Task: estimate the PBE result for SrPtSi [#194].
Answer: unit-cell volume 141.6 Å³ and number of formula units Z 2

Q: What does r2SCAN+rVV10 give for CePtCl₆ [#12]?
A: The unit cell volume is 435.5 Å³ and the number of formula units Z is 2.

Q: What does SevenNet-0 (machine-learned potential) give for Pb3SnS4 [R-3m]?
A: The unit-cell volume (hexagonal axes) is 637.4 Å³ and the number of formula units Z is 3.

Task: estimate the r2SCAN+rVV10 result for Ba2CuAuP2 [P-6m2].
Answer: cell volume V (6 atoms) 145.7 Å³

Q: What does GFN1-xTB (tight binding) give for SnSi₅N₈ [#6]?
A: The cell volume is 161.9 Å³ and the number of formula units Z is 1.

Q: What does PBEsol give for Cd₃Mg₄SSe₆ [#8]?
A: The unit cell volume (Z = 2) is 741.0 Å³.

Q: What does r2SCAN give for cadmium gallate [#166]?
A: The unit cell volume (hexagonal axes, Z = 3) is 250.9 Å³.

Task: estimate the LDA result for SrCrO4 [P21/c].
Answer: unit cell volume 321.1 Å³ and number of atoms in the cell 24

Task: estimate the SevenNet-0 (machine-learned potential) result for AuCuSn₈ [#21].
Answer: volume of the conventional unit cell (Z = 2) 509.1 Å³

Q: What does BEEF-vdW give for Au₃In [#139]?
A: The unit cell volume is 157.3 Å³ and the number of formula units Z is 2.

Q: What does revPBE give for Sm₂Ti₂O₅S₂ [#139]?
A: The unit-cell volume is 348.3 Å³ and the number of atoms in the cell is 22.

Task: estimate the r2SCAN+rVV10 result for Rb₂Li₂CeSe₄ [#12].
Answer: unit-cell volume (18 atoms) 493.7 Å³

Q: What does SCAN+rVV10 give for As2S5 [Fdd2]?
A: The unit cell volume (Z = 8) is 1537 Å³.

Q: What does GAM give for SrPdPt₂O₆ [#65]?
A: The unit cell volume (20 atoms) is 259.9 Å³ and the volume per atom is 13.00 Å³.

Q: What does PET-OMat-S (machine-learned potential) give for AlB₃N₄ [#115]?
A: The unit cell volume is 56.01 Å³, the number of formula units Z is 1 and the volume per atom is 7.001 Å³.

Task: estimate the r2SCAN result for Zn₂InGa₄ [#71].
Answer: unit cell volume (Z = 2) 256.5 Å³